Calculated properties

Cd₃S₂Te in P6₃mc, (10-10) surface plane, 7.4 Å film by HISS -> theoretical minimum direct band gap 2.017 eV
ordered CdSe₀.₂₅Te₀.₂₅S₀.₅ in Amm2, -0.8% biaxial strain in the (100) plane by PBEsol -> theoretical minimum direct band gap 0.360 eV
ZnSe in P4₂/mnm by r²SCAN -> theoretical minimum direct band gap 2.009 eV [experimental value: ZnSe (F-43m): band gap = 2.7 eV (bulk)]
ordered Mg₀.₅Zn₀.₅SnAs₂ in Pc, on the lattice of MgZnGe2As4 by M06-SX -> theoretical minimum direct band gap 1.623 eV
GaAl3N2P2 in P3m1, +4.5% biaxial strain in the (0001) plane, other dimensions held by HSE06 -> theoretical minimum direct band gap 0.318 eV, energy difference ΔE with respect to the unstrained lattice 47.09 meV per atom, mean in-plane stress (negative in compression) 10.00 GPa
ordered Sn₀.₄Ge₀.₆Te in R-3m by optPBE-vdW (remark: doubtful: the gap is so narrow that the bands may be crossed or inverted) -> theoretical minimum direct band gap 0.111 eV
K₅PdAgO₂ in P4/mmm by HSE06 -> theoretical minimum direct band gap 1.047 eV
ordered Si₀.₅Sn₀.₅ in P-6m2, -1% biaxial strain in the (0001) plane by LDA (remark: doubtful: the gap is so narrow that the bands may be crossed or inverted) -> theoretical minimum direct band gap 0.159 eV